Computed values

Calculations on Ag3Cl2F (Cmc21) with r2SCAN shifted to the HSE06 gap yield a computed onset–gap separation (E_onset − E_gap) of 0.89 eV, a photon energy at which the direct absorption coefficient reaches 10 μm⁻¹ of 4.25 eV, an absorption coefficient at 589 nm from direct transitions of 0.00 per μm and a η_max of an ideal 0.5 μm thick solar cell (direct transitions only) of 6.7 %.
Calculations on CeCs3La2Te6 (C2/m) with r2SCAN+rVV10 shifted to the HSE06 gap yield a computed onset–gap separation (E_onset − E_gap) of 1.39 eV, a photon energy at which the direct absorption coefficient reaches 10 μm⁻¹ of 3.90 eV, an absorption coefficient at 589 nm from direct transitions of 0.00 per μm and a η_max of an ideal 0.5 μm thick solar cell (direct transitions only) of 2.1 %.